Computed values

Formula, Space group, Method, Result
tetragonal Ag2ZnTiS4, "I-4, No. 82", r²SCAN+SOC, unit cell volume (16 atoms) 348.6 Å³
cubic TaIr2Zn, "Fm-3m, No. 225", GGA-PBE, unit cell volume 245.3 Å³; number of atoms in the cell 16; volume per atom 15.33 Å³
tetragonal Sc2ZrGaO, "P4/mmm, No. 123", r²SCAN, unit cell volume 83.00 Å³; number of formula units Z 1
rhombohedral Tm3ScS6, "R3, No. 146", r²SCAN, unit cell volume (hexagonal axes) 731.7 Å³; number of atoms in the cell 30